DFT results

TiIrCu (space group Cmcm), on the lattice of ZrIrCu by PET-OMAD-S (machine-learned potential) → minimum optical phonon frequency ω_min at the Γ point (imaginary modes negative) 60.51 cm^-1
Al7As2Sb5 (space group R3m) by GGA-PBEsol → minimum optical phonon frequency ω_min at the Γ point (imaginary modes negative) 30.75 cm^-1
TiNbVBi (space group I4/mmm), +1% biaxial strain in the (100) plane, other dimensions held by GGA-PBEsol → minimum optical phonon frequency ω_min at the Γ point (imaginary modes negative) 69.97 cm^-1
Na3HgF6 (space group R3), at 12 GPa by GGA-PBEsol → minimum optical phonon frequency ω_min at the Γ point (imaginary modes negative) 65.94 cm^-1
Zn2TiSnO6 (space group R3), on the lattice of Zn2TiGeO6 by HSE → minimum optical phonon frequency ω_min at the Γ point (imaginary modes negative) 132.5 cm^-1
Na4AgCl5 (space group R-3m) by PBEsol+D3 → minimum optical phonon frequency ω_min at the Γ point (imaginary modes negative) 55.12 cm^-1
AsTe2 (space group C2/m), +1.5% shear strain between [001] and [010] by PET-OMat-S (machine-learned potential) → minimum optical phonon frequency ω_min at the Γ point (imaginary modes negative) -35.82 cm^-1
Ga4SnSb2Te (space group I-42m), at 8 GPa by PET-OMat-S (machine-learned potential) → minimum optical phonon frequency ω_min at the Γ point (imaginary modes negative) 22.79 cm^-1
SrAu4P2 (space group R-3m) by PET-OMat-S (machine-learned potential) → minimum optical phonon frequency ω_min at the Γ point (imaginary modes negative) -58.83 cm^-1
Rb2Ag2TiSe4 (space group C222) by MACE-MPA-0 (machine-learned potential) → minimum optical phonon frequency ω_min at the Γ point (imaginary modes negative) 22.83 cm^-1
YBi3O4Se2 (space group Amm2) by GGA-PBEsol → minimum optical phonon frequency ω_min at the Γ point (imaginary modes negative) 64.04 cm^-1, average ε∞ 10.55, orientationally averaged refractive index in the long-wavelength limit 3.249
rock-salt BaS (space group Fm-3m), +2.4% biaxial strain in the (111) plane by GGA-PBEsol → minimum optical phonon frequency ω_min at the Γ point (imaginary modes negative) 134.2 cm^-1, average ε∞ 4.952, orientationally averaged refractive index in the long-wavelength limit 2.225, Δn (ne − no) -0.021; vs experiment: unstrained BaS (B1, rock salt, Fm-3m): refractive index 2.155 (at 589 nm); unstrained BaS (rock-salt, Fm-3m): electronic permittivity 4.64
K2SCl4Br2 (space group I4/mmm) by PET-OMat-S (machine-learned potential) → minimum optical phonon frequency ω_min at the Γ point (imaginary modes negative) -33.69 cm^-1
LaBiAl2O6 (space group R3), +1% biaxial strain in the (0001) plane by r²SCAN → minimum optical phonon frequency ω_min at the Γ point (imaginary modes negative) 76.97 cm^-1, average ε∞ 5.022, orientationally averaged refractive index in the long-wavelength limit 2.241, Δn (ne − no) -0.047
Sc3TiBi2P2 (space group P3m1) by SevenNet-l3i5 (machine-learned potential) → minimum optical phonon frequency ω_min at the Γ point (imaginary modes negative) 48.12 cm^-1
IrPt5 (space group C2/m) by GGA-PBEsol → minimum optical phonon frequency ω_min at the Γ point (imaginary modes negative) 77.37 cm^-1
KGeSb (space group P3m1) by GGA-PBEsol → minimum optical phonon frequency ω_min at the Γ point (imaginary modes negative) 86.07 cm^-1, average κL at room temperature 2.481 W m⁻¹ K⁻¹, lattice thermal conductivity perpendicular to the c axis at room temperature 2.726 W m⁻¹ K⁻¹, c-axis lattice thermal conductivity at room temperature 1.991 W m⁻¹ K⁻¹, isotopically pure lattice thermal conductivity κ_pure at room temperature, averaged over x, y and z 2.515 W m⁻¹ K⁻¹
RbMg4P2As (space group P4/mmm), +3.6% uniaxial strain along [100], other dimensions held by r²SCAN → minimum optical phonon frequency ω_min at the Γ point (imaginary modes negative) 20.76 cm^-1
MgZn3Te4 (space group Pm) by r²SCAN → minimum optical phonon frequency ω_min at the Γ point (imaginary modes negative) 41.02 cm^-1, average ε∞ 6.924, orientationally averaged refractive index in the long-wavelength limit 2.631
Pt4SiGe3 (space group Pmm2), on the lattice of Sn4SiGe3 by GGA-PBEsol → minimum optical phonon frequency ω_min at the Γ point (imaginary modes negative) -36.41 cm^-1
Zn2Ga2Sn2Sb5P (space group C2) by PET-OMat-S (machine-learned potential) → minimum optical phonon frequency ω_min at the Γ point (imaginary modes negative) 39.02 cm^-1
Pd5Sn (space group R32) by PET-OMat-S (machine-learned potential) → minimum optical phonon frequency ω_min at the Γ point (imaginary modes negative) 63.84 cm^-1
Ag2CuAl (space group Pmmm) by GGA-PBEsol → minimum optical phonon frequency ω_min at the Γ point (imaginary modes negative) 80.19 cm^-1
Sc2ZrTe4 (space group Cmmm) by GGA-PBEsol → minimum optical phonon frequency ω_min at the Γ point (imaginary modes negative) 41.18 cm^-1